{"formula": "Ge9C", "sg": "R3m", "case": "-1.6% uniaxial strain along [0001]", "xc": "PET-OMAD-S (machine-learned potential)", "lowest zone-center optical phonon frequency (negative if imaginary) [cm-1]": 43.36}
{"formula": "hcp Ni", "case": "-1% biaxial strain in the (10-10) plane", "xc": "r²SCAN", "lowest zone-center optical phonon frequency (negative if imaginary) [cm-1]": 109.3}
{"formula": "Nb2Pd", "sg": "I4/mcm", "case": "-2.4% biaxial strain in the (001) plane", "xc": "HSE", "lowest zone-center optical phonon frequency (negative if imaginary) [cm-1]": 64.62}
{"formula": "Cd2Si", "sg": "Fm-3m", "xc": "vdW-DF2", "lowest zone-center optical phonon frequency (negative if imaginary) [cm-1]": 81.04}